Calculated properties

Calculations on Hf2PtNi (Amm2) with PBEsol+DMFT yield a Sommerfeld coefficient γ of 5.280 mJ/(mol K²).
With PBEsol+DMFT, we obtain for the Al4Cu2Fe(0001) surface (R-3m) (slab thickness = 13.2 Å) a Sommerfeld coefficient γ of 15.484 mJ/(mol K²).
Calculations on CoCu7 (Fm-3m) with PBEsol+DMFT (remark: not the ground state) yield a Sommerfeld coefficient γ of 37.288 mJ/(mol K²).
Calculations on tetragonal N3Nb4 with PBEsol+DMFT yield a Sommerfeld coefficient γ of 8.211 mJ/(mol K²).
Calculations on La2Fe2P2N (C2/m) with PBEsol+DMFT yield a Sommerfeld coefficient γ of 18.312 mJ/(mol K²).
Calculations on In6Ni (P4/mmm) with PBEsol+DMFT yield a Sommerfeld coefficient γ of 7.833 mJ/(mol K²).
Calculations on IrMoPt (I4mm) with PBEsol+DMFT yield a Sommerfeld coefficient γ of 5.634 mJ/(mol K²).
With PBEsol+DMFT, we obtain for C2MoTa (R3m) a Sommerfeld coefficient γ of 3.664 mJ/(mol K²).
With PBEsol+DMFT, we obtain for the NiPt4(110) surface (I4/m) (slab thickness = 8.6 Å) a Sommerfeld coefficient γ of 35.835 mJ/(mol K²).
With PBEsol+DMFT, we obtain for Nb2ReS8Zr (P3m1) (remark: doubtful: the k-mesh, or the interpolation on it, may be too coarse) a Sommerfeld coefficient γ of 21.23 mJ/(mol K²).
With PBEsol+DMFT, we obtain for C3Fe6N2 (R-3m) a Sommerfeld coefficient γ of 44.18 mJ/(mol K²).
Calculations on CNb2Sb (P6_3/mmc) (lattice parameters set to Hf2CSb values) with PBEsol+DMFT yield a Sommerfeld coefficient γ of 9.628 mJ/(mol K²).